* Ti3V2Ga3 (No. 71): r²SCAN ⟨V_Bader⟩(Ti) 11.9 Å3, ⟨V_Bader⟩(V) 13.6 Å3, ⟨V_Bader⟩(Ga) 19.6 Å3
* CeOI (No. 129): r2SCAN+rVV10 NN Ce–O separation 2.36 angstrom, NN Ce–I separation 3.45 angstrom
* interface between Au and CdZnTe2(001): r2SCAN with HSE06 band edges (remark: this method failed a lab check: a barrier's change between two contacts on one III–V crystal; this method failed a lab check: a barrier's change between two nitrides or other such compounds on Si or Ge) Schottky barrier to the conduction band 0.68 eV, Schottky barrier to the valence band 0.80 eV
* MgRh2Zn (No. 123): r²SCAN wavelength of the reflectance dip 560 nm, reflectivity at the dip wavelength 47 %
* Ca2Ga6Al (No. 164): r²SCAN bulk modulus B0 61 GPa
* YMgAlB6 (Pmma), (012) surface: r²SCAN specific surface energy 2.1 J m⁻²
* Pt3Cd (No. 187): r²SCAN volume per atom 16 A^3/atom
* copper zinc silicon sulfide (Cu2ZnSiS4) (No. 7), Co substitutional on Zn (Co_Zn): DD-RSH-CAM (0/-) thermodynamic transition level above the valence band edge 3.55 eV, (0/-) thermodynamic transition level below the conduction band edge 0.19 eV
* Zn2Cd2SSeTe2 (No. 81), (2+2) SL: PET-MAD-S 1.6+D3(BJ) (machine-learned potential) volume per atom 27 A^3/atom
* Mn2FeZn (No. 99): r²SCAN real part of the relative permittivity at 633 nm -7.5, imaginary part of the dielectric function at 633 nm 17
* Hf8Co4As3P (No. 8): r²SCAN density of states within about 0.4 eV of the Fermi energy 0.624 states/eV per atom
* In0.25Ga0.75P/ZnSe0.8125Te0.1875 heterojunction (substrate: Ge(110)): HSE06+SOC (remark: this method failed a lab check: barrier for electrons) conduction band discontinuity ΔEc (positive if higher in ZnSe0.8125Te0.1875) -0.016 eV
* Ag2SiSe3 (No. 14), Se on the Si site (Se_Si), under the most favorable growth conditions for the defect: r2SCAN with HSE06 band edges (remark: further charges may be stable) energy of formation for net charge 0 with the electron chemical potential at the VBM 1.16 eV, energy of formation for net charge -1 with the electron chemical potential at the VBM 2.15 eV, energy of formation for net charge -2 with the electron chemical potential at the VBM 3.24 eV
* HfLiZn (No. 187): PBEsol lowest Γ-point phonon frequency excluding acoustic modes (imaginary reported as negative) 81.29 cm⁻¹, ρph(300 K) in the ab plane 160.7 uOhm cm, c-axis ρe-ph at 300 K 25.02 uOhm cm, electron-phonon coupling strength λ 1.101, electron mean free path at 300 K 2.857 nm
* film of Cu(111) on fluorite-type CoSi2(111): r2SCAN+rVV10 W_sep 3.27 J m⁻², work of adhesion (lesser of the work of separation and twice the metal surface energy) 3.27 J m⁻², contact angle 40 °, interlayer distance at the interface 1.90 angstrom
* Ca3Mg2In3 (No. 71): r²SCAN principal EFG component Vzz at the Mg site -0.27 ×10²¹ V/m², EFG asymmetry parameter η at the Mg site 0.90, absolute value of eQV_zz/h at the magnesium nucleus 1.29 MHz, highest nuclear quadrupole resonance frequency of magnesium 0.347 MHz
* PtSi3P2 (No. 1): DD-RSH-CAM with spin-orbit coupling calculated energy by which the lowest direct gap exceeds the band gap with the DD-RSH-CAM functional 0.69 eV
* TiAu4 (No. 87), T = 300 K: r²SCAN (remark: metallic, and in good metals electrons carry most of the heat; the lattice part leaves out scattering by electrons, so may be too high) phonon thermal conductivity 2.5 W m-1 K-1, monoisotopic lattice thermal conductivity 2.5 W m-1 K-1, lattice thermal conductivity of a polycrystal with 100 nm grains 2.0 W m-1 K-1, thermal diffusivity of the lattice 1.0 mm²/s, CV/V 2.37 MJ/(m³ K), Cv-weighted anharmonic phonon linewidth as % of frequency 2.2
* Au5CuSn6(10-10) (No. 162), film 19.3 angstroms in thickness: optPBE-vdW calculated E_gap 0.0 eV
* Zr5Si2Sb2 (No. 64): r²SCAN optical reflectivity R at 450 nm 41 %, optical reflectivity R at 550 nm 44 %, optical reflectivity R at 633 nm 44 %, optical reflectivity R at 650 nm 45 %
* Cu2HfTeSeS (C2/m): r²SCAN number of 3d electrons per copper atom in filled states 9.7, occupied Cu 3d band centre relative to the VBM -2.96 eV, number of 5d electrons per hafnium atom in filled states 2.9, number of 5s electrons per tellurium atom in filled states 1.7, occupied Te 5s band centre relative to the VBM -12.20 eV, number of 5p electrons per tellurium atom in filled states 4.6
* BaAg2SnSe3S (No. 1), hole-type charge carriers: HSE06+SOC Seebeck coefficient (1e+18 cm⁻³ doping, 900 K) 517 μV K⁻¹, Seebeck coefficient (1e+19 cm⁻³ doping, 900 K) 326 μV K⁻¹, Seebeck coefficient (1e+20 cm⁻³ doping, 900 K) 148 μV K⁻¹
* Mn4Pd7Au (No. 2): r²SCAN average Bader charge of Mn 0.83 e, average Bader charge of Pd -0.42 e, average Bader charge of Au -0.36 e
* Hf2Ti3ZnB8 (R-3m): r²SCAN E_f -0.9 eV atom⁻¹
* Ba2Zn4AlSi3 (No. 115): r²SCAN elastic shear modulus 39.0 GPa, Young's modulus of elasticity 97.2 GPa, Poisson ratio 0.25, mass density 5.17 g/cm3, hydrostatic bulk modulus 63.8 GPa, universal anisotropy 0.12
* silver tellurite (Ag2TeO3) (No. 14): r²SCAN high-frequency dielectric constant ε∞ 5.28, ε_ionic 6.51, refractive index 2.30, birefringence magnitude 0.074, sub-bandgap reflectance 0.155, optical polarizability 12.9 Å³ per formula unit
* In3AlSb4 (No. 10): PBEsol calculated E_gap 0.0 eV
* MgPdPt2O6 (No. 65), O vacancy (V_O), 8p position, fractional coordinates 0.21, 0.37, 0, host decomposition products as atomic reservoirs: r2SCAN with HSE06 band edges (remark: further charges may be stable) energy of formation for net charge 0 with the electron chemical potential at the VBM 1.27 eV, energy of formation for net charge -1 with the electron chemical potential at the VBM 2.62 eV
* Sr3ScSn2O9 (No. 164): r²SCAN mean-field transition temperature TMF 95 K, paramagnetic Curie–Weiss temperature 95 K, magnon energy bandwidth 650 meV
* CeNi2Sb2 (P4/nmm), neutral Ce vacancy, Ce-rich: r²SCAN E_f 4.1 eV
* Ba2CrO4 (P21/m): r2SCAN+U electron effective mass me* at 2° from a 1.8 m₀, conduction-band effective mass at 2° from the normal to the (001) plane 13 m₀, electron effective mass along [010] 24 m₀
* Ta2CuZn3 (No. 194): r²SCAN unscreened Drude plasma frequency ħω_p 3.45 eV, lowest principal unscreened plasma frequency 3.38 eV, lowest-energy plasmon 16.98 eV, plasmonic FOM (−Re ε/Im ε) at 633 nm 0.31, solar absorptance at zero transmittance 41 %, visible light transmittance of a 10 nm film 28 %